Computed values

Q: What does r2SCAN+rVV10 give for BiITe on PtSe2?
A: The interlayer binding energy is 13.35 meV/Å^2, the interlayer distance is 3.518 Å and the interlayer dipole step is -0.11 eV.

Q: What does r²SCAN give for KP$_{2}$S$_{6}$Sb (P2$_{1}$)?
A: The magnitude of the Sb quadrupole coupling constant is 215 MHz and the highest-frequency Sb NQR line is 64.2 MHz.

Task: estimate the r²SCAN result for Cu$_{2}$LaSn (Pmmn).
Answer: mean atomic volume 21.0 Å^3/atom

Q: What does GGA-PBEsol give for Al$_{2}$As$_{2}$InP (P3m1) (+1% [0001] uniaxial strain)?
A: The strain energy per atom is 0.866 meV per atom and the longitudinal stress in uniaxial tension (+) or compression (−) is 1.186 GPa.